compound, space group, case, theory, remark, substitution energy E_sub [eV]
B1 magnesium selenide, -, "Sn_Mg, 1/27 substitution", DFT-HSE06, -, 2.5
rhombohedral BaTiO3, R3m, "Cu substituting for Ti, 1 in 9", DFT-r2SCAN, -, 10.4
CaTi2O4, Cmcm, "Hf substituting for Ca, 1 in 6", OFR2, doubtful: it includes the strain energy of another functional's geometry, 1.8
ordered Si₁.₅Sn₀.₅C, "P3m1, No. 156", "B_C (site 2 of 4), 1/12 substitution", DFT-HSE06, doubtful: it includes the strain energy of another functional's geometry, -1.1